AgS2O6F2 (P-1) | r2SCAN+rVV10 shifted to the HSE06 gap | calculated onset above band gap 0.04 eV | onset of direct absorption at 10 per μm 2.26 eV | direct absorption at 589 nm 0.00 per μm | efficiency of an ideal solar cell 0.5 μm thick by direct absorption 17.2 %
MnLa2N3 (Immm) | DFT (r2SCAN) | nearest neighbours (Mn–N) 1.96 Å | nearest neighbours (La–N) 2.50 Å